DFT results

niobium chromium silicide NbCr₂Si₆ (C222) by DFT (PBE) -> volume of the unit cell 233.5 Å³, number of atoms in the cell 18, volume per atom 12.97 Å³